Formula, Symmetry, Method, Range-separation parameter of the model dielectric function [Å⁻¹]
pyrochlore Lu2Ti2O7, Fd-3m, a fit to the RPA's screening (on r2SCAN's bands), 1.45
YP3O9, Cc, a fit to the RPA's screening (on r2SCAN's bands), 1.35
kappa-Al2O3, -, a fit to the RPA's screening (on r2SCAN's bands), 1.47
CuAlTe2, I-42d, a fit to the RPA's screening (on r2SCAN's bands), 1.17
Ra2SiO4, Pnma, a fit to the RPA's screening (on r2SCAN's bands), 1.39